Calculated properties

Within r2SCAN, amorphous Si74Al26 oxide (remark: a learned potential made the glass) is found to have a formation energy of -2.927 eV/atom.